Simulation summary

When Al2PAs [#160] is calculated with WC, the cell volume (hexagonal axes) is 263.8 Å³, the number of formula units Z is 3 and the volume per atom is 21.98 Å³.